DFT results

formula & symmetry & system & method & surface electron affinity [eV] \\
\hline
(001)-oriented ordered Cu$_{2}$Hg$_{0.6}$Zn$_{0.4}$SnS$_{4}$ surface & No. 5 & terminated by a half-occupied layer of Hg over S, Cu, S, Sn, S, Cu, S, Hg, S, Cu, S, Sn and S, from the bulk band edges & DFT-HSE06 & 4.63 \\